| formula | space group | functional | remark | paramagnet's electronic thermal conductivity at 600 K by DMFT [W/(m K)] |
|---|---|---|---|---|
| NaLaCo4P4 | #123 | r2SCAN+DMFT at 600 K with a fixed double counting | with mostly assumed scattering | 28.2 |